Computed values

crystal & functional & conventional cell volume (hexagonal axes) [Å³] & number of formula units Z \\
\hline
ilmenite-type NaNbO$_{3}$ & HSE06 hybrid DFT & 386.7 & 6 \\